gamma-TiAl (space group P4/mmm)
functional: PBE
total spin moment per formula unit: 0.00 μB

BaGaAlS4 (space group P4/nbm)
functional: r2SCAN+rVV10
magnetic moment per formula unit: 0.00 μB

monoclinic Fe<sub>18</sub>Al<sub>20</sub>Si (space group P2/m, no. 10)
functional: r2SCAN
net moment: 0.00 μB per formula unit

rhombohedral AlVO<sub>3</sub> (space group R-3, no. 148)
functional: r2SCAN
magnetic moment per formula unit: 0.00 μB

tetragonal TlLa<sub>5</sub>Se<sub>8</sub> (space group I-4, no. 82)
functional: r2SCAN+rVV10
net moment: 0.00 μB/formula unit

K24Mo11O45 (space group Pm)
functional: r2SCAN
total magnetic moment: 0.00 μB per formula unit

orthorhombic SbO<sub>2</sub>(OH) (space group Fdd2, no. 43)
functional: r2SCAN
magnetic moment: 0.00 μB/formula unit

chalcopyrite CuAlS2 (space group I-42d)
functional: r2SCAN+rVV10
total magnetic moment: 0.00 μB/formula unit

KTP-type NaV(PO<sub>4</sub>)F
functional: r2SCAN+U
remark: the magnetic order is undecided
total magnetic moment per formula unit: 2.0 μB

tetragonal Cu<sub>4</sub>TiS<sub>4</sub> (space group I-42m, no. 121)
functional: PBE
magnetic moment: 0.00 μB per formula unit

triclinic Lu<sub>3</sub>V<sub>7</sub>SbSiO<sub>24</sub> (space group P1, no. 1)
functional: HSE06
remark: the magnetic order is undecided
total magnetic moment per formula unit: 5.00 μB

trigonal RbNa<sub>2</sub>LiBe<sub>2</sub>F<sub>8</sub> (space group P-3m1, no. 164)
functional: r2SCAN
total magnetic moment per formula unit: 0.00 μB

tetragonal La<sub>4</sub>ZrN<sub>5</sub> (space group I4, no. 79)
functional: r2SCAN
magnetic moment: 0.00 μB/formula unit

HfNb6Mo2 (space group C2/m)
functional: r2SCAN
total magnetic moment: 0.00 μB per formula unit

cubic ScNi<sub>2</sub> (space group Fd-3m, no. 227)
functional: BLYP
total spin moment per formula unit: 0.00 μB

rhombohedral (H<sub>3</sub>O)Ge<sub>2</sub>HBr<sub>2</sub> (space group R3m, no. 160)
functional: r2SCAN+rVV10
magnetic moment: 0.00 μB/formula unit